Task: estimate the r2SCAN+rVV10 result for I4/mmm In(110) on Fd-3m ZrW2(100).
Answer: interfacial work of separation 3.55 J/m2, smallest cross-interface atomic separation 2.84 angstrom and ΔΦ (In relative to ZrW2) -0.0766 eV

Task: estimate the r2SCAN+rVV10 result for BaHCl(101) on top of RbTbS2(10-14).
Answer: interfacial work of separation 0.64 J/m2, smallest cross-interface atomic separation 2.30 angstrom and interface dipole 0.83 eV

Task: estimate the r2SCAN+rVV10 result for ZnTe(110) on top of Ta2O5(100).
Answer: interfacial work of separation 0.272 J/m2, smallest cross-interface atomic separation 2.06 angstrom and interface dipole -0.187 eV

Q: What does r2SCAN+rVV10 give for Ba2OTe(001) on top of AlInN2(100) [wurtzite (11-20)]?
A: The interfacial work of separation is 0.625 J/m2, the smallest cross-interface atomic separation is 2.80 angstrom and the interface dipole is -1.13 eV.

Q: What does r2SCAN+rVV10 give for SiSe2(010) on top of InN(11-20)?
A: The interfacial work of separation is 0.45 J/m2, the smallest cross-interface atomic separation is 2.97 angstrom and the interface dipole is -0.73 eV.

Task: estimate the r2SCAN+rVV10 result for Li(110) on top of MgB2(10-11).
Answer: interfacial work of separation 1.83 J/m2, smallest cross-interface atomic separation 2.22 angstrom and ΔΦ (Li relative to MgB2) -0.376 eV

Q: What does r2SCAN+rVV10 give for Ti(10-10) on top of Ta2Se(001)?
A: The interfacial work of separation is 1.94 J/m2, the smallest cross-interface atomic separation is 2.40 angstrom and the ΔΦ (Ti relative to Ta2Se) is 0.28 eV.

Q: What does r2SCAN+rVV10 give for Ba2ZnO3(001) on top of CaCN2(01-12)?
A: The interfacial work of separation is 1.02 J/m2, the smallest cross-interface atomic separation is 2.19 angstrom and the interface dipole is -0.61 eV.

Task: estimate the r2SCAN+rVV10 result for Rb2P3(111) on top of BaSnO3(100).
Answer: interfacial work of separation 0.757 J/m2, smallest cross-interface atomic separation 2.73 angstrom and interface dipole -1.74 eV

Q: What does r2SCAN+rVV10 give for Si(110) on top of CaTiO3(001)?
A: The interfacial work of separation is 1.89 J/m2, the smallest cross-interface atomic separation is 1.68 angstrom and the interface dipole is 0.93 eV.

Q: What does r2SCAN+rVV10 give for Xe(100) on top of In4Te3(010)?
A: The interfacial work of separation is 0.109 J/m2, the smallest cross-interface atomic separation is 4.20 angstrom and the interface dipole is -0.212 eV.

Q: What does r2SCAN+rVV10 give for NiAl(110) deposited on rock salt-structured KCl(001) (remark: this method failed a lab check: a work of adhesion's change between two substrates)?
A: The interfacial work of separation is 0.260 J/m2, the adhesion work (no more than twice the surface energy of the metal) is 0.255 J/m2 and the equilibrium wetting angle θeq is 151 °.

Q: What does r2SCAN+rVV10 give for Ba4As2O(101) on top of LiC(101), lattice match 3?
A: The interfacial work of separation is 0.505 J/m2, the smallest cross-interface atomic separation is 1.83 angstrom and the interface dipole is -0.248 eV.

Q: What does r2SCAN+rVV10 give for YF3(010) on top of BaNb2O6(010)?
A: The interfacial work of separation is 0.730 J/m2, the smallest cross-interface atomic separation is 2.15 angstrom and the interface dipole is -0.0579 eV.

Task: estimate the r2SCAN+rVV10 result for hexagonal BN(0001) on top of SrAu2O4(112), lattice match 2.
Answer: interfacial work of separation 0.349 J/m2, smallest cross-interface atomic separation 1.60 angstrom and interface dipole -0.218 eV

Task: estimate the r2SCAN+rVV10 result for hexagonal Si3N4(11-20) on top of TiO2(110) (P42/mnm).
Answer: interfacial work of separation 2.17 J/m2, smallest cross-interface atomic separation 1.65 angstrom and interface dipole 1.51 eV

Task: estimate the r2SCAN+rVV10 result for Pm-3m LaMg(100) on P4/nmm ZrSiSe(001).
Answer: interfacial work of separation 1.60 J/m2, smallest cross-interface atomic separation 2.93 angstrom and ΔΦ (LaMg relative to ZrSiSe) -2.39 eV

Task: estimate the r2SCAN+rVV10 result for InAs(110) on top of MgTiO3(10-14).
Answer: interfacial work of separation 0.568 J/m2, smallest cross-interface atomic separation 2.18 angstrom and interface dipole 0.237 eV

Q: What does r2SCAN+rVV10 give for Mg(0001) on top of Mo3Ge(100)?
A: The interfacial work of separation is 2.41 J/m2, the smallest cross-interface atomic separation is 2.64 angstrom and the ΔΦ (Mg relative to Mo3Ge) is -0.272 eV.

Q: What does r2SCAN+rVV10 give for GeS(100) on top of hexagonal MoTe2(0001)?
A: The interfacial work of separation is 0.343 J/m2, the smallest cross-interface atomic separation is 3.57 angstrom and the interface dipole is 0.0775 eV.

Task: estimate the r2SCAN+rVV10 result for P63/mmc Cr2AlC(0001) on Fm-3m NiSi2(111).
Answer: interfacial work of separation 4.03 J/m2, smallest cross-interface atomic separation 2.28 angstrom and ΔΦ (Cr2AlC relative to NiSi2) 0.03 eV

Q: What does r2SCAN+rVV10 give for Ni3Sn4(001) on top of Ni3Se2(10-11)?
A: The interfacial work of separation is 1.34 J/m2, the smallest cross-interface atomic separation is 2.35 angstrom and the ΔΦ (Ni3Sn4 relative to Ni3Se2) is -0.18 eV.

Q: What does r2SCAN+rVV10 give for Pnma MoGe2(001) on Pnma BaCO3(001) (remark: this method failed a lab check: work of separation)?
A: The interfacial work of separation is 0.72 J/m2.

Q: What does r2SCAN+rVV10 give for SnSb2Te4(0001) on top of monoclinic BiVO4(010)?
A: The interfacial work of separation is 0.32 J/m2, the smallest cross-interface atomic separation is 3.11 angstrom and the interface dipole is -0.59 eV.